Compound	Space group	Case	Theory	Remark	Result
Ca-Rh-Ir-Al compound CaRhIr2Al4	R-3m	-	r²SCAN	-	bulk modulus B 105 GPa
lithium iron tin oxide Li2Fe3SnO8	Cc	-	HSE06	-	magnitude of the largest Fe magnetic moment within atomic spheres 4.03 Bohr magnetons; magnitude of the largest O magnetic moment within atomic spheres 0.24 Bohr magnetons
Zr2TaSb	P4/mmm	-	PET-OMat-S (machine-learned potential)	-	mean atomic volume 21 A^3/atom
strontium copper titanium sulfide Sr2CuTiS5	Cmc2_1	-	r²SCAN	-	magnitude of the Ti quadrupole coupling constant 23.2 MHz; highest ν_NQR(Ti) 4.93 MHz
double perovskite Ba2MnWO6	Fm-3m	-	r²SCAN+U	-	crystallographic density Dx 7.28 g/cc; energy relative to competing phases -59 meV atom⁻¹
Cu2HgSiSe4	I-42m	-	PBEsol	without LO-TO splitting	top zone-centre optical mode 399 1/cm
calcium scandium oxide CaSc2O4	Cmcm	point defect Ca_{Sc}	r²SCAN with HSE06 band edges	further charges may be stable	(−/0) acceptor level above the valence band 0.86 eV; (−/0) acceptor level below the conduction band 3.63 eV
molybdenum bromide MoBr3	P6_3/mcm	-	r²SCAN+U+rVV10	-	mh (∥ ab) 4.6 m_0; c-axis hole effective mass 2.5 m_0